1. trigonal In2Hf2N in P-3m1: r²SCAN density 10.98 g/cm³, cohesive energy 5.30 eV/atom, states at Fermi level 0.513 per eV per atom